DFT results

HSE06 run on tetragonal Cu2NiCo (space group No. 123) finished: conventional cell volume (Z = 1) = 48.22 Å³, volume per atom = 12.05 Å³
LDA run on Hg2BeSTe2 (space group I-4m2) finished: conventional cell volume = 314.2 Å³, number of atoms in the cell = 12, volume per atom = 26.19 Å³
r2SCAN run on tetragonal LaY3Ag2 (space group No. 123) finished: conventional cell volume = 166.8 Å³, number of atoms in the cell = 6
HSE06 run on hexagonal Ti4AsN2S (space group No. 187) finished: conventional cell volume = 97.93 Å³, number of formula units Z = 1
vdW-DF2 run on monoclinic Pb3Sn2HgSe6 (space group No. 12) finished: conventional cell volume (24 atoms) = 758.0 Å³
PBE run on fcc calcium (space group No. 225) finished: conventional cell volume (4 atoms) = 168.8 Å³
PBEsol run on monoclinic V4Rh (space group No. 12) finished: conventional cell volume = 129.6 Å³, number of formula units Z = 2, volume per atom = 12.96 Å³
PET-OMat-S (machine-learned potential) run on trigonal TaSi2CGe2 (space group No. 156) finished: conventional cell volume (Z = 1) = 94.65 Å³, volume per atom = 15.77 Å³
HSE06 run on trigonal Ge6AsN7 (space group No. 159) finished: conventional cell volume = 365.7 Å³, number of atoms in the cell = 28
PBEsol run on orthorhombic Zr2Ag3Ge (space group No. 25) finished: conventional cell volume (6 atoms) = 107.5 Å³
r2SCAN run on ThCu2Ge2 (space group I4/mmm) finished: conventional cell volume (10 atoms) = 175.4 Å³
r2SCAN run on tetragonal RbLiS (space group No. 129) finished: conventional cell volume (Z = 2) = 141.3 Å³
r2SCAN+rVV10 run on monoclinic ThPbI2Br4 (space group No. 9) finished: conventional cell volume (32 atoms) = 1241 Å³
PBE run on orthorhombic TbReSi2 (space group No. 63) finished: conventional cell volume (16 atoms) = 290.1 Å³
r2SCAN run on rhombohedral ScZr2Rh4Zn (space group No. 166) finished: conventional cell volume (hexagonal axes) = 391.4 Å³, number of formula units Z = 3
r2SCAN run on Tl2FeSe2 (space group C2/m) finished: conventional cell volume (Z = 4) = 581.2 Å³